spinel MgLu2Se4
functional: DFT (r2SCAN)
total magnetic moment per atom: 0.00 μB/atom

Na2CoTeO6 (space group Cc)
functional: r2SCAN+U
total magnetic moment per atom: 0.00 μB/atom